Computed values

Q: What does HSE give for ZnAlAsSe (#160)?
A: The net magnetic moment is 0.00 μB per formula unit.

Q: What does GGA-PBEsol give for Au₃ZnGa₃ intermetallic (#160)?
A: The net magnetic moment is 0.00 μB per formula unit.